Sc4GaSnC2 in P-6m2 was studied in DFT (r2SCAN) (remark: metallic, and in good metals electrons carry most of the heat), where its ratio of bulk modulus to shear modulus equals 1.42, its longitudinal sound velocity v_L equals 6.43 km/s, its shear wave velocity equals 3.87 km/s, its average sound speed v_avg equals 4.28 km/s, its Debye characteristic temperature equals 489 K and its amorphous limit of the lattice thermal conductivity equals 1.2 W/(m K).
Within DFT (r2SCAN), Cu2NiSi in P4/mmm is found to have an interband contribution to ε_2 at 0.5 eV of 34, an interband contribution to ε_2 at 0.75 eV of 12, an interband contribution to ε_2 at 1 eV of 5.2, an interband contribution to ε_2 at 1.25 eV of 7.7, an interband contribution to ε_2 at 1.5 eV of 11 and an interband contribution to ε_2 at 2 eV of 15.